Task: estimate the HSE06 + spin-orbit coupling result for holes in monoclinic Li2ZrO3 in C2/c.
Answer: S (900 K, doping 1e+18 cm⁻³) 871 uV/K, S (900 K, doping 1e+19 cm⁻³) 673 uV/K, S (900 K, doping 1e+20 cm⁻³) 475 uV/K and S (900 K, doping 1e+21 cm⁻³) 282 uV/K

Task: estimate the vdW-DF2 result for the Sc-Rh-Ni compound Sc₃RhNi₂ in P4/mmm.
Answer: volume 17.1 Å^3/atom

Task: estimate the DFT (r2SCAN) result for the Hf-Ir-Au compound Hf₂IrAu in P4/mmm.
Answer: free-carrier plasma energy without interband screening 5.53 eV, lowest bare plasma energy over all polarisations 2.81 eV, lowest-energy plasmon 12.13 eV, negative of the ratio of the real to the imaginary part of the permittivity at 633 nm 0.91, absorptance averaged over the solar spectrum in the opaque limit 35 % and luminous transmittance T_lum for a 10 nm thin film 47 %

Task: estimate the r²SCAN+rVV10 result for C14H14Cl2FeN3O3 in P-1.
Answer: computed band gap Eg 1.63 eV

Q: What does HISS give for the (110) surface of Hf-Zr-Zn compound HfZr₄Zn₅ in P4/mmm (9.3 Å thin film)?
A: The workfunction is 4.22 eV.

Task: estimate the DFT (r2SCAN) result for Pd5InAl4 in P4/mmm.
Answer: average Bader charge of Pd -1.57 e, average Bader charge of In 0.51 e and average Bader charge of Al 1.84 e

Task: estimate the DFT (r2SCAN) result for TlSr₂YCu₂O₇ in P4/mmm.
Answer: E(VB) − E(VB−1) in the spin channel of the valence-band maximum 0.00 eV

Task: estimate the DFT (PBEsol) result for AgCu₂SiS₄ in I4̄2m.
Answer: ΔHf -0.42 eV per atom